| Formula | Symmetry | Case | Functional | Calculated minimum direct energy gap [eV] |
|---|---|---|---|---|
| HfZr3S3Se5 | Cm, no. 8 | 8 GPa | HSE06+D3(BJ) | 0.566 |